Simulation summary

r2SCAN+rVV10 predicts that Sr4Ta2O9 (space group P-3c1, trigonal) has a conventional cell volume (30 atoms) of 452.7 Å³.
r2SCAN gives Li2CoS2 (space group Cm, monoclinic) a conventional cell volume (40 atoms) of 693.2 Å³.
PBEsol predicts that VN (space group Fm-3m, cubic) has a conventional cell volume (Z = 4) of 68.20 Å³.
PBEsol predicts that Be6ZnCdO8 (space group Imm2, orthorhombic) has a conventional cell volume of 284.2 Å³, a number of formula units Z of 2 and a volume per atom of 8.882 Å³.
HSE06 gives Cs6CdGe8 (space group Fmm2, orthorhombic) a conventional cell volume of 6944 Å³ and a number of formula units Z of 12.
LDA gives ScGe2SbTe5 (space group P3m1, trigonal) a conventional cell volume of 252.8 Å³ and a number of formula units Z of 1.
HSE06 gives GeMo2SiSb2 (space group P-4m2, tetragonal) a conventional cell volume (6 atoms) of 105.2 Å³.
PBEsol gives KVF2Cl2 (space group P4/mmm, tetragonal) a conventional cell volume of 118.5 Å³, a number of formula units Z of 1 and a volume per atom of 19.75 Å³.
r2SCAN gives (NH4)2NaAlF6 (space group Fm-3m) a conventional cell volume (72 atoms) of 585.4 Å³.
PBEsol predicts that Ta6PtPd (space group P4/mmm) has a conventional cell volume of 134.4 Å³ and a number of formula units Z of 1.
r2SCAN predicts that Mn3Co3BP2 (space group P-62m, hexagonal) has a conventional cell volume (9 atoms) of 96.21 Å³.
HSE06 gives Cu3Au-type Pd3Sn a conventional cell volume (Z = 1) of 63.87 Å³ and a volume per atom of 15.97 Å³.
HSE06 gives Ca2HgZnS4 (space group R3m, rhombohedral) a conventional cell volume (hexagonal axes) of 642.8 Å³ and a number of atoms in the cell of 24.
r2SCAN predicts that La3Ga5Al6 (space group Pmmn, orthorhombic) has a conventional cell volume of 588.0 Å³ and a number of atoms in the cell of 28.
PET-OMat-S (machine-learned potential) predicts that Pt9GaSn2 (space group P-3m1, trigonal) has a conventional cell volume (12 atoms) of 195.2 Å³.
r2SCAN gives Eu2Mg(BO3)2 (space group C2/m) a conventional cell volume of 247.5 Å³ and a number of formula units Z of 2.
PBEsol predicts that YAlO2S (space group P4mm, tetragonal) has a conventional cell volume of 71.84 Å³, a number of atoms in the cell of 5 and a volume per atom of 14.37 Å³.
PBEsol predicts that PdAg2Hg (space group P4/mmm) has a conventional cell volume (Z = 1) of 67.12 Å³.
r2SCAN predicts that Na3Tc2PdAs3 (space group Cmme, orthorhombic) has a conventional cell volume (36 atoms) of 704.2 Å³.
SCAN gives CuAu-ordered Ga2AsSb (space group P-4m2, tetragonal) a conventional cell volume of 102.8 Å³, a number of formula units Z of 1 and a volume per atom of 25.70 Å³.
N12 predicts that PtNi3Ge2 (space group P-6m2, hexagonal) has a conventional cell volume of 75.43 Å³, a number of atoms in the cell of 6 and a volume per atom of 12.57 Å³.
r2SCAN gives LuS (space group P63/mmc) a conventional cell volume (4 atoms) of 78.85 Å³.
r2SCAN gives Nb3Ni20B6 (space group Fm-3m, cubic) a conventional cell volume of 1158 Å³ and a number of formula units Z of 4.
PBEsol gives TlSe-type TlInS2 a conventional cell volume (Z = 4) of 396.4 Å³.
PBEsol gives TaCoNiSi2 (space group I-4m2, tetragonal) a conventional cell volume (10 atoms) of 124.9 Å³.
r2SCAN+U gives MgCd2Fe3O8 (space group C2/m) a conventional cell volume of 329.8 Å³ and a number of atoms in the cell of 28.
r2SCAN predicts that V8Rh (space group I4/mmm) has a conventional cell volume of 237.8 Å³ and a number of atoms in the cell of 18.
SOGGA predicts that LaY2Ga3N6 (space group C2, monoclinic) has a conventional cell volume (Z = 2) of 333.7 Å³ and a volume per atom of 13.90 Å³.
r2SCAN+rVV10 predicts that TlPH2Se2 (space group C2/m) has a conventional cell volume of 511.0 Å³ and a number of formula units Z of 4.
r2SCAN predicts that K2Ni(CN)4 (space group P21/c, monoclinic) has a conventional cell volume (22 atoms) of 427.7 Å³ and a volume per atom of 19.44 Å³.
PET-MAD-S 1.6 (machine-learned potential) predicts that SnF3 (space group Fm-3m) has a conventional cell volume of 669.1 Å³ and a number of atoms in the cell of 32.
r2SCAN+rVV10 predicts that TaNCl2 (space group Imm2) has a conventional cell volume of 165.3 Å³ and a number of formula units Z of 2.